Computed values

## Hf6RuGa2 (P-62m)
r²SCAN results
colour parameter L*: 74
a* value: 1
CIELAB b*: -3
C*: 3

## Ba3SrNb2O9 (P-3m1)
HSE06 results
formation energy per atom: -2.99 eV/atom